Calculated properties

compound, symmetry, case, functional, calculated band gap [eV]
SnZrHf2Se8, No. 156, "+3.6% shear, axes [11-20] and [0001]", M08-SO, 2.9
Ge3Si2O25P6, No. 163, -, HSE06 hybrid DFT, 6.6
CsNpO5C, No. 194, -, r2SCAN meta-GGA, 1.7
BiY2SrSe6, No. 193, -, r2SCAN meta-GGA, 0.0
Pb2PuO5, C2/m, -, HSE06 hybrid DFT, 2.5
HgNa2O2, No. 139, -, HSE06 hybrid DFT, 3.0
Pu2RhKS4, No. 63, -, r2SCAN meta-GGA, 0.0
Co2Fe, No. 12, "(001)-oriented surface, 7.9 Å slab", HISS, 0.0
S4I2O15, P1, -, HSE06 hybrid DFT, 3.7
LaAl3, Pm-3m, -, HSE06 hybrid DFT, 0.0
Al2PtIr, No. 123, -, optPBE-vdW, 0.0
CaCsClBr2, No. 63, -, PBE0, 6.6